TiNi₂Sn (Fm-3m, cubic) by PET-OMat-S (machine-learned potential) => volume of the conventional unit cell 228.4 Å³, number of atoms in the cell 16
VSb₃S₈ (R-3m, rhombohedral) by vdW-DF2 => volume of the conventional unit cell (hexagonal axes) 913.2 Å³, number of formula units Z 3
barium zinc oxysulfide (BaZnOS) (P3m1, trigonal) by MACE-MPA-0 (machine-learned potential) => volume of the conventional unit cell (Z = 1) 88.33 Å³
AlGaBi2 (P-4m2) by PBEsol => volume of the conventional unit cell 107.9 Å³, number of formula units Z 1
K2PtI5 (P4/m) by r2SCAN+rVV10 => volume of the conventional unit cell (Z = 2) 658.6 Å³
Sb2AlAs3 (P-3m1) by PBEsol => volume of the conventional unit cell (6 atoms) 131.8 Å³
Cd₄HgS₅ (R3m, rhombohedral) by PET-OMat-S (machine-learned potential) => volume of the conventional unit cell (hexagonal axes) 789.3 Å³, number of formula units Z 3, volume per atom 26.31 Å³
SnGeS₂Se₂ (Pm, monoclinic) by PBE+D3(BJ) => volume of the conventional unit cell 134.6 Å³, number of formula units Z 1
L21 Cu₂CoSn by r2SCAN => volume of the conventional unit cell (Z = 4) 218.4 Å³
yttrium tetraboride (YB₄) (P4/mbm, tetragonal) by r2SCAN+D3 => volume of the conventional unit cell 200.4 Å³, number of formula units Z 4
Nb₄CN₃ (Pmm2, orthorhombic) by PBE => volume of the conventional unit cell 88.48 Å³, number of atoms in the cell 8
TaMo (C2/m, monoclinic) by MACE-MPA-0 (machine-learned potential) => volume of the conventional unit cell (Z = 6) 201.7 Å³